Simulation summary

crystal  symmetry  system  theory  result
CaRhIn(100)  Pnma  top layer Ca, then In  r²SCAN  mean in-plane tensile surface stress 1.5 N/m
TlVO$_{3}$  Pbcm  -  r²SCAN  frequency of the strongest IR mode 680 cm⁻¹; maximum IR mode intensity 1578 km/mol; total infrared absorption intensity 4111 km/mol; highest LO frequency of the IR-active modes 982 cm⁻¹